Computed values

olivine-type lithium zinc iodide by r2SCAN+rVV10 => mean on site force constant (Li) 16 N/m, mean on site force constant (Zn) 88 N/m, mean on site force constant (I) 54 N/m